Calculated properties

With DFT (r2SCAN), we obtain for MnCoLi$_2$S$_4$ (space group I-4) a magnetic moment of 0.00 μB per formula unit. Calculations on MnGe2 (space group I4/mmm) with PBEsol+SOC (remark: another spin order may be lower) yield a magnetic moment of 0.99 μB per formula unit. Calculations on Cu$_6$Ca$_2$As$_5$ (space group I4/mmm) with DFT (r2SCAN) yield a magnetic moment of 0.00 μB per formula unit. With BEEF-vdW, we obtain for NiCoCa$_4$O$_6$ (space group C2/m) (remark: another spin order may be lower) a magnetic moment of 1.57 μB per formula unit. With hybrid DFT (HSE06), we obtain for Cu$_8$TbK$_5$F$_{32}$ (space group P422) (remark: 4f moments left out) a magnetic moment of 0.00 μB per formula unit. Calculations on Zr2TiSe2S4 (space group P-3m1) with r2SCAN+rVV10 yield a magnetic moment of 0.00 μB per formula unit. Calculations on Co$_3$Ti (space group I4/mmm) with DFT (r2SCAN) yield a magnetic moment of 3.69 μB per formula unit. With DFT (PBEsol), we obtain for CrRh3 (space group P63/mmc) (remark: doubtful) a magnetic moment of 0.43 μB per formula unit.